Simulation summary

Crystal & Symmetry & Case & measured & Theory & Remark & Result \\
\hline
GeRuSe & Pmn2$_1$, no. 31 & - & - & HSE06 + spin-orbit coupling & - & intrinsic S at T = 600 K (DOS scattering model) -511 μV K⁻¹; intrinsic S at T = 900 K (DOS scattering model) -452 μV K⁻¹ \\
Ti8CrGe2 & Immm & - & - & r²SCAN & - & atomic volume 16 A^3/atom \\
Mg$_4$Pd$_2$Zn & P4/mmm, no. 123 & - & - & r²SCAN & - & mean Bader basin volume V$_{Bader}$ of Mg 6.8 Å^3; mean Bader basin volume V$_{Bader}$ of Pd 38.3 Å^3; mean Bader basin volume V$_{Bader}$ of Zn 22.9 Å^3 \\
Au$_2$ZnIn & Pmmn, no. 59 & - & - & r²SCAN & - & Au 5d partial density of states at the Fermi level per eV per Au atom 0.090; Zn 3d partial density of states at the Fermi level per eV per Zn atom 0.005; In 5s partial density of states at the Fermi level per eV per In atom 0.11; In 5p partial density of states at the Fermi level per eV per In atom 0.48 \\
ZrPt$_3$Al$_2$ & P6$_3$/mmc, no. 194 & (10$\bar{1}$4) facet, Pt termination above Al and Pt & - & r²SCAN & - & work function 4.3 eV \\
PrMn2O5 & Pbam & - & - & r²SCAN+U & - & C$_{11}$ 199 GPa; C$_{12}$ 108 GPa; C$_{13}$ 115 GPa; C$_{22}$ 356 GPa; C$_{23}$ 114 GPa; C$_{33}$ 321 GPa \\
Eu$_2$GeSe$_4$ & P2$_1$/m, no. 11 & - & - & r²SCAN+rVV10 & - & effective mass of electrons 0.94 m0 \\
ZrV$_5$Ir$_2$ & P$\bar{4}$m2, no. 115 & - & - & PET-MAD-S 1.6 (machine-learned potential) & - & G$_{Hill}$ 89.01 GPa; aggregate Young's modulus Y (VRH) 230.8 GPa; second-order elastic constant C$_{11}$ 340.8 GPa; second-order elastic constant C$_{12}$ 125.2 GPa; second-order elastic constant C$_{13}$ 116.1 GPa; second-order elastic constant C$_{33}$ 309.0 GPa \\
RuAsTe & P21/c & - & - & r²SCAN & - & energy offset between the first and second valence bands 0.56 eV \\
Ta4VTi5 & P4/mmm & - & - & r²SCAN & - & ρ$_{calc}$ 9.942 g/cc; mean nearest-neighbor separation 2.784 Å; lattice constant a 3.202 Å; c lattice constant 16.52 Å; mean first-shell distance at the Ti site 2.893 Å \\
HfNbCu & P4/nmm & - & - & GGA-PBEsol & doubtful & polarization-averaged intraband plasma energy 5.361 eV; unscreened plasma energy in the basal plane 6.033 eV \\
skutterudite CeFe4P12 & - & - & bulk modulus = 162 GPa (filled skutterudite, high-pressure X-ray diffraction) & revPBE+D3 & - & bulk modulus B$_0$ 184 GPa \\